Calculated properties

formula & space group & theory & net moment [μB/atom] \\
\hline
MgZnAs4 & F222 & HSE06 & 0.00 \\